Pb2TiO(AsO4)2 in P2_1/c by r²SCAN -> volume of the conventional unit cell (56 atoms) 758.8 Å³, volume per atom 13.55 Å³
CoMg4Zn4 in P-6 by PET-OMat-S (machine-learned potential) -> unit-cell volume 153.8 Å³, number of atoms in the cell 9
Hg2SnSiBi4 in I-4 by PBEsol -> unit-cell volume 568.1 Å³, number of formula units Z 2, volume per atom 35.51 Å³
W2Tc5Ge2 in I4mm by r²SCAN -> unit-cell volume (18 atoms) 261.9 Å³
TiNiCu2 in P4/nmm by PET-OMat-S (machine-learned potential) -> cell volume V 102.0 Å³, number of formula units Z 2
HfZrTiN3 in P3m1 by PET-OMat-S (machine-learned potential) -> unit cell volume 67.06 Å³, number of atoms in the cell 6
Sc2InGaO6 in R3 by r²SCAN+rVV10 -> unit cell volume (hexagonal axes) 338.5 Å³, number of formula units Z 3, volume per atom 11.28 Å³
Mn5Pt2Pd3 in P2/m by SevenNet-0 (machine-learned potential) -> unit cell volume (10 atoms) 152.3 Å³